Simulation summary

Task: estimate the r²SCAN result for hexagonal Sc3ZnGa3Ge2 (space group No. 189).
Answer: volume of the unit cell 158.1 Å³, number of formula units Z 1 and volume per atom 17.56 Å³

Q: What does r2SCAN+U give for rhombohedral CuNiCr2O6 (space group No. 146)?
A: The unit cell volume (hexagonal axes, 30 atoms) is 285.6 Å³.

Q: What does r²SCAN give for monoclinic MgSbF5 (space group No. 14)?
A: The volume of the unit cell is 383.6 Å³ and the number of formula units Z is 4.

Task: estimate the MACE-MPA-0 (machine-learned potential) result for hexagonal ZnS (space group No. 194).
Answer: cell volume V (Z = 2) 66.55 Å³

Task: estimate the LDA result for orthorhombic CaCl2 (space group Pnnm).
Answer: volume of the unit cell (6 atoms) 153.8 Å³

Q: What does r²SCAN give for La2TiAlSe6 (space group Fm-3m)?
A: The unit cell volume is 961.4 Å³ and the number of formula units Z is 4.

Task: estimate the PET-OMAD-S (machine-learned potential) result for SiGe (space group P-3m1).
Answer: cell volume 169.7 Å³ and number of atoms in the cell 8

Task: estimate the OFR2 result for trigonal Mo2N (space group No. 162).
Answer: unit cell volume 109.1 Å³ and number of atoms in the cell 9

Q: What does GGA-PBEsol give for tetragonal Sc2FeAl4Sn2 (space group No. 139)?
A: The volume of the unit cell is 333.5 Å³ and the number of atoms in the cell is 18.

Task: estimate the rev-vdW-DF2 result for tetragonal CrO (space group No. 131) (remark: not the ground state).
Answer: unit cell volume (Z = 2) 45.81 Å³

Q: What does LDA give for SiSn (space group F-43m)?
A: The volume of the unit cell is 211.2 Å³ and the number of formula units Z is 4.

Task: estimate the r²SCAN result for Ca2Ru2B2C (space group C2/m).
Answer: cell volume V 219.8 Å³ and number of formula units Z 2

Task: estimate the GGA-PBEsol result for orthorhombic Ti2NiP2 (space group No. 26).
Answer: unit-cell volume (10 atoms) 137.0 Å³ and volume per atom 13.70 Å³

Q: What does r²SCAN give for TaNbN (space group P4/nmm)?
A: The conventional cell volume is 78.70 Å³ and the number of formula units Z is 2.

Task: estimate the GGA-PBE result for rhombohedral NiFe (space group No. 166).
Answer: unit cell volume (hexagonal axes) 68.03 Å³ and number of formula units Z 3

Task: estimate the SOGGA result for monoclinic Pb3Sn3Se4Te2 (space group No. 12).
Answer: conventional cell volume 685.8 Å³ and number of formula units Z 2